VRh2Ir (space group Ama2, orthorhombic) by r2SCAN meta-GGA → vanadium electric field gradient (Vzz) 1.75 ×10²¹ V/m², (Vxx − Vyy)/Vzz at the V site 0.88, absolute value of the nuclear quadrupole coupling constant of vanadium 2.20 MHz, highest ν_NQR(V) 0.433 MHz
CsTlTeSe3 (space group Cmcm, orthorhombic) by r2SCAN+rVV10 → cesium electric field gradient (Vzz) -5.40 ×10²¹ V/m², (Vxx − Vyy)/Vzz at the Cs site 0.05, absolute value of the nuclear quadrupole coupling constant of cesium 0.447 MHz, highest ν_NQR(Cs) 0.096 MHz, thallium electric field gradient (Vzz) -21.0 ×10²¹ V/m², (Vxx − Vyy)/Vzz at the Tl site 0.36
CsAcHgSe3 (space group Cmcm, orthorhombic) by r2SCAN+rVV10 → cesium electric field gradient (Vzz) 1.41 ×10²¹ V/m², (Vxx − Vyy)/Vzz at the Cs site 0.25, absolute value of the nuclear quadrupole coupling constant of cesium 0.117 MHz, highest ν_NQR(Cs) 0.025 MHz, actinium electric field gradient (Vzz) -6.55 ×10²¹ V/m², (Vxx − Vyy)/Vzz at the Ac site 0.56
YMgInSn (space group Pmmm) by r2SCAN meta-GGA → yttrium electric field gradient (Vzz) -1.13 ×10²¹ V/m², (Vxx − Vyy)/Vzz at the Y site 0.18, magnesium electric field gradient (Vzz) 0.71 ×10²¹ V/m², (Vxx − Vyy)/Vzz at the Mg site 0.54, absolute value of the nuclear quadrupole coupling constant of magnesium 3.40 MHz, highest ν_NQR(Mg) 0.970 MHz
WMo3Te2Se6 (space group P-6m2) by r2SCAN+rVV10 → tungsten electric field gradient (Vzz) -19.1 ×10²¹ V/m², (Vxx − Vyy)/Vzz at the W site 0.00, tellurium electric field gradient (Vzz) -19.2 ×10²¹ V/m², (Vxx − Vyy)/Vzz at the Te site 0.00
Nd3Ag4Sn4 (space group Immm, orthorhombic) by r2SCAN meta-GGA → silver electric field gradient (Vzz) -3.09 ×10²¹ V/m², (Vxx − Vyy)/Vzz at the Ag site 0.38
TlSnAsTe3 (space group P21/m) by r2SCAN+rVV10 → thallium electric field gradient (Vzz) 8.36 ×10²¹ V/m², (Vxx − Vyy)/Vzz at the Tl site 0.59, tin electric field gradient (Vzz) 0.89 ×10²¹ V/m², (Vxx − Vyy)/Vzz at the Sn site 0.89, arsenic electric field gradient (Vzz) -14.2 ×10²¹ V/m², (Vxx − Vyy)/Vzz at the As site 0.28
FeTeSe (space group Pmn21) by r2SCAN meta-GGA → iron electric field gradient (Vzz) 9.98 ×10²¹ V/m², (Vxx − Vyy)/Vzz at the Fe site 0.94, tellurium electric field gradient (Vzz) 58.2 ×10²¹ V/m², (Vxx − Vyy)/Vzz at the Te site 0.06, selenium electric field gradient (Vzz) 31.0 ×10²¹ V/m², (Vxx − Vyy)/Vzz at the Se site 0.18
Pt5Ag2ZnB2 (space group P4/mbm) by r2SCAN meta-GGA → boron electric field gradient (Vzz) 0.70 ×10²¹ V/m², (Vxx − Vyy)/Vzz at the B site 0.90, absolute value of the nuclear quadrupole coupling constant of boron 0.685 MHz, highest ν_NQR(B) 0.386 MHz
Ca2ZrRh3 (space group Cmmm, orthorhombic) by r2SCAN meta-GGA → zirconium electric field gradient (Vzz) 1.30 ×10²¹ V/m², (Vxx − Vyy)/Vzz at the Zr site 0.11, absolute value of the nuclear quadrupole coupling constant of zirconium 5.52 MHz, highest ν_NQR(Zr) 1.65 MHz
KAc2UO6 (space group Pnnm, orthorhombic) by r2SCAN+U → potassium electric field gradient (Vzz) -6.61 ×10²¹ V/m², (Vxx − Vyy)/Vzz at the K site 0.25, absolute value of the nuclear quadrupole coupling constant of potassium 9.64 MHz, highest ν_NQR(K) 4.87 MHz, actinium electric field gradient (Vzz) 27.6 ×10²¹ V/m², (Vxx − Vyy)/Vzz at the Ac site 0.88
MoCrFe4 (space group F-43m) by r2SCAN meta-GGA → molybdenum electric field gradient (Vzz) 0.00 ×10²¹ V/m², chromium electric field gradient (Vzz) 0.00 ×10²¹ V/m², iron electric field gradient (Vzz) -5.92 ×10²¹ V/m², (Vxx − Vyy)/Vzz at the Fe site 0.00
Fe7Co (space group Im-3m, cubic) by r2SCAN meta-GGA → cobalt electric field gradient (Vzz) 0.00 ×10²¹ V/m²
LiAgCuCl4 (space group Imma) by r2SCAN+U → copper electric field gradient (Vzz) 16.8 ×10²¹ V/m², (Vxx − Vyy)/Vzz at the Cu site 0.15, absolute value of the nuclear quadrupole coupling constant of copper 89.1 MHz, highest ν_NQR(Cu) 44.7 MHz
Hf3NiPd2Al3 (space group P-62m, hexagonal) by r2SCAN meta-GGA → hafnium electric field gradient (Vzz) 8.82 ×10²¹ V/m², (Vxx − Vyy)/Vzz at the Hf site 0.38, absolute value of the nuclear quadrupole coupling constant of hafnium 719 MHz, highest ν_NQR(Hf) 152 MHz, nickel electric field gradient (Vzz) 2.29 ×10²¹ V/m², (Vxx − Vyy)/Vzz at the Ni site 0.00
W5NiIr6 (space group Immm, orthorhombic) by r2SCAN meta-GGA → nickel electric field gradient (Vzz) -2.14 ×10²¹ V/m², (Vxx − Vyy)/Vzz at the Ni site 0.02, absolute value of the nuclear quadrupole coupling constant of nickel 8.37 MHz, highest ν_NQR(Ni) 4.18 MHz
C21H14O2Se (space group P1, triclinic) by r2SCAN+rVV10 → selenium electric field gradient (Vzz) -60.1 ×10²¹ V/m², (Vxx − Vyy)/Vzz at the Se site 0.55
C12H12Cu2O4S4 (space group P21/c) by r2SCAN+rVV10 → copper electric field gradient (Vzz) 1.95 ×10²¹ V/m², (Vxx − Vyy)/Vzz at the Cu site 0.96, absolute value of the nuclear quadrupole coupling constant of copper 10.4 MHz, highest ν_NQR(Cu) 5.92 MHz
Na2GeTeO6 (space group P-31c) by r2SCAN meta-GGA → sodium electric field gradient (Vzz) -0.198 ×10²¹ V/m², (Vxx − Vyy)/Vzz at the Na site 0.00, absolute value of the nuclear quadrupole coupling constant of sodium 0.498 MHz, highest ν_NQR(Na) 0.249 MHz, germanium electric field gradient (Vzz) 0.83 ×10²¹ V/m², (Vxx − Vyy)/Vzz at the Ge site 0.00
V2Pd8Sn (space group C2/m) by r2SCAN meta-GGA → vanadium electric field gradient (Vzz) 1.68 ×10²¹ V/m², (Vxx − Vyy)/Vzz at the V site 0.60, absolute value of the nuclear quadrupole coupling constant of vanadium 2.11 MHz, highest ν_NQR(V) 0.435 MHz, tin electric field gradient (Vzz) -7.44 ×10²¹ V/m², (Vxx − Vyy)/Vzz at the Sn site 0.27
Mg2In2Sn (space group C2/c) by r2SCAN meta-GGA → magnesium electric field gradient (Vzz) 0.22 ×10²¹ V/m², (Vxx − Vyy)/Vzz at the Mg site 0.78, absolute value of the nuclear quadrupole coupling constant of magnesium 1.05 MHz, highest ν_NQR(Mg) 0.287 MHz, indium electric field gradient (Vzz) 5.48 ×10²¹ V/m², (Vxx − Vyy)/Vzz at the In site 0.71
Nb6NiIr (space group Pm-3, cubic) by r2SCAN meta-GGA → niobium electric field gradient (Vzz) 11.3 ×10²¹ V/m², (Vxx − Vyy)/Vzz at the Nb site 0.47, absolute value of the nuclear quadrupole coupling constant of niobium 87.3 MHz, highest ν_NQR(Nb) 14.3 MHz, nickel electric field gradient (Vzz) 0.00 ×10²¹ V/m², iridium electric field gradient (Vzz) 0.00 ×10²¹ V/m²
Pd4PtSb2 (space group P4/mmm, tetragonal) by r2SCAN meta-GGA → palladium electric field gradient (Vzz) -3.89 ×10²¹ V/m², (Vxx − Vyy)/Vzz at the Pd site 0.93, absolute value of the nuclear quadrupole coupling constant of palladium 62.1 MHz, highest ν_NQR(Pd) 16.6 MHz
LuFe4Al8 (space group I4/mmm, tetragonal) by r2SCAN meta-GGA → lutetium electric field gradient (Vzz) 7.64 ×10²¹ V/m², (Vxx − Vyy)/Vzz at the Lu site 0.00, absolute value of the nuclear quadrupole coupling constant of lutetium 644 MHz, highest ν_NQR(Lu) 138 MHz, iron electric field gradient (Vzz) -2.29 ×10²¹ V/m², (Vxx − Vyy)/Vzz at the Fe site 0.11